DFT results

At the PBE level, Ga2CS (P3m1) (remark: doubtful) shows a unit cell volume (4 atoms) of 67.65 Å³.
At the r2SCAN+rVV10 level, Ag1 Li1 Na2 Te2 (Ibam) shows a unit cell volume (24 atoms) of 690.7 Å³.
According to HSE06, Br1 Cl1 O4 Sb2 Sr2 (Pm) has a unit cell volume of 221.4 Å³, a number of formula units Z of 1 and a volume per atom of 22.14 Å³.
At the r2SCAN level, Ti1 Zn5 (P2/m) shows a unit cell volume (Z = 1) of 86.64 Å³ and a volume per atom of 14.44 Å³.
At the PBEsol level, C40 VGe2 (P6422) shows a unit cell volume (Z = 3) of 128.6 Å³ and a volume per atom of 14.29 Å³.
At the PET-MAD-S 1.6 (machine-learned potential) level, C5 Hf2 Ta3 (C2/m) shows a unit cell volume of 231.5 Å³ and a number of atoms in the cell of 20.
At the PBEsol level, F6 Sn1 Sr1 (R-3m) shows a unit cell volume (hexagonal axes) of 328.9 Å³, a number of atoms in the cell of 24 and a volume per atom of 13.71 Å³.
According to vdW-DF3-opt2, GeSb2Te4 (R3m) has a unit cell volume (hexagonal axes, 21 atoms) of 662.7 Å³ and a volume per atom of 31.56 Å³.
At the r2SCAN level, Ge1 Hf1 Ni1 (P6$_{3}$mc) shows a unit cell volume of 93.00 Å³ and a number of formula units Z of 2.
At the r2SCAN+rVV10 level, Cd4Te3Se (I-42m) shows a unit cell volume of 526.9 Å³ and a number of formula units Z of 2.
At the PBE level, Ni1 Pt1 V1 (Imm2) shows a unit cell volume of 78.87 Å³ and a number of atoms in the cell of 6.
At the PBEsol level, B1 strontia shows a unit cell volume (8 atoms) of 135.2 Å³.
At the r2SCAN level, Pd1 Rh2 Sc4 (R-3m) shows a unit cell volume (hexagonal axes, 21 atoms) of 396.3 Å³.
At the PBE level, Mg1 Pb1 S1 Se1 (R3m) shows a unit cell volume (hexagonal axes) of 285.8 Å³ and a number of atoms in the cell of 12.
At the BEEF-vdW level, DyGa3 (Pm-3m) shows a unit cell volume (Z = 1) of 79.64 Å³ and a volume per atom of 19.91 Å³.
At the PET-OMat-S (machine-learned potential) level, As1 Ga4 P1 Sb2 (Cm) shows a unit cell volume (16 atoms) of 418.0 Å³.